Computed values

DFT-r2SCAN gives Tm₂Ni₂Al in Immm, no. 71 a vibrational entropy (50 K) of 22.0 J/(mol K), a vibrational entropy (100 K) of 68.0 J/(mol K), a vibrational entropy (200 K) of 137.5 J/(mol K), a vibrational entropy (298 K) of 183.5 J/(mol K), a vibrational entropy (600 K) of 268.5 J/(mol K) and a vibrational entropy (1000 K) of 331.5 J/(mol K).
DFT-r2SCAN predicts that Tl₂TiO₃ in Pnma, no. 62 has a vibrational entropy (50 K) of 40.2 J/(mol K), a vibrational entropy (100 K) of 83.4 J/(mol K), a vibrational entropy (200 K) of 147.6 J/(mol K), a vibrational entropy (298 K) of 194.4 J/(mol K), a vibrational entropy (600 K) of 288.6 J/(mol K) and a vibrational entropy (1000 K) of 362.4 J/(mol K).
DFT-r2SCAN predicts that Bi2O2S in Pnnm has a vibrational entropy (50 K) of 29.0 J/(mol K), a vibrational entropy (100 K) of 66.5 J/(mol K), a vibrational entropy (200 K) of 125.0 J/(mol K), a vibrational entropy (298 K) of 167.0 J/(mol K), a vibrational entropy (600 K) of 248.5 J/(mol K) and a vibrational entropy (1000 K) of 311.0 J/(mol K).
r²SCAN+rVV10 predicts that V₂O₅ in C2/m, no. 12 has a vibrational entropy (50 K) of 7.7 J/(mol K), a vibrational entropy (100 K) of 29.4 J/(mol K), a vibrational entropy (200 K) of 80.5 J/(mol K), a vibrational entropy (298 K) of 124.6 J/(mol K), a vibrational entropy (600 K) of 224.0 J/(mol K) and a vibrational entropy (1000 K) of 306.6 J/(mol K). In experiments on V2O5 (Pmmn), the standard entropy is 31.3 cal/(mol K) (298.15 K).
DFT-r2SCAN predicts that BaRh₂O₆ in P3̄1m, no. 162 has a vibrational entropy (50 K) of 22.5 J/(mol K), a vibrational entropy (100 K) of 60.3 J/(mol K), a vibrational entropy (200 K) of 133.2 J/(mol K), a vibrational entropy (298 K) of 195.3 J/(mol K), a vibrational entropy (600 K) of 330.3 J/(mol K) and a vibrational entropy (1000 K) of 440.1 J/(mol K).
DFT-r2SCAN gives YNi3AuB in P6/mmm a vibrational entropy (50 K) of 16.2 J/(mol K), a vibrational entropy (100 K) of 56.4 J/(mol K), a vibrational entropy (200 K) of 126.6 J/(mol K), a vibrational entropy (298 K) of 176.4 J/(mol K), a vibrational entropy (600 K) of 273.6 J/(mol K) and a vibrational entropy (1000 K) of 348.6 J/(mol K).
r²SCAN+U predicts that V₂OF₄ in C2/c, no. 15 has a vibrational entropy (50 K) of 6.3 J/(mol K), a vibrational entropy (100 K) of 29.4 J/(mol K), a vibrational entropy (200 K) of 88.2 J/(mol K), a vibrational entropy (298 K) of 139.3 J/(mol K), a vibrational entropy (600 K) of 247.8 J/(mol K) and a vibrational entropy (1000 K) of 333.9 J/(mol K).
r²SCAN+rVV10 predicts that NaLiTe in Pnma has a vibrational entropy (50 K) of 14.1 J/(mol K), a vibrational entropy (100 K) of 39.0 J/(mol K), a vibrational entropy (200 K) of 78.3 J/(mol K), a vibrational entropy (298 K) of 105.3 J/(mol K), a vibrational entropy (600 K) of 155.7 J/(mol K) and a vibrational entropy (1000 K) of 193.5 J/(mol K).